Calculated properties

Ca2VO4 (space group Cmce) / r2SCAN (remark: the magnetic order is undecided) / magnetic moment: 1.00 μB/formula unit